First-principles data

When GdCrO$_4$ in I4$_1$22, no. 98 is calculated with r²SCAN+U, the effective density of valence states at 300 K is 6.3e+20 per cm³, the distance to the next valence band of its spin is 0.00 eV and the distance to the valence top of the other spin is 2.14 eV.

We ran r²SCAN with HSE06 band edges on a N$_{\mathrm{P}}$ center in β-RuP$_4$ (2i Wyckoff site with reduced coordinates (0.27, 0.43, 0.45)) (remark: further charges may be stable) and found that its zero phonon line (hole capture at charge -1) is 1.60 eV, its relaxation energy (hole capture at charge -1) is 0.16 eV, its mean phonon energy (hole capture at charge -1) is 36 meV, its lower bound on the Huang Rhys factor (hole capture at charge -1) is 4.5, its classical barrier to nonradiative capture (hole capture at charge -1) is 3.11 eV and its emission peak if radiative (hole capture at charge -1) is 1.43 eV.